At the r²SCAN with HSE06 band edges level, the point defect Gd<sub>Ca</sub> in tilasite (CaMg(AsO<sub>4</sub>)F) shows a number of unpaired electrons outside 4f shells in charge state +1 of 0.00, a number of unpaired electrons outside 4f shells in charge state 0 of 1 and a number of unpaired electrons outside 4f shells in charge state -1 of 0.00.